First-principles data

Compound & Theory & Remark & Valence offset (film less substrate) [eV] & Conduction offset (film less substrate) [eV] \\
\hline
BiI3 (0001)/LaSeF (0001) interface & r2SCAN+rVV10 with HSE06 band edges & - & -2.21 & -2.66 \\
AgAlSe2 (110)/AlAs (110) interface & r2SCAN+rVV10 & this method missed its lab check & -0.34 & -0.24 \\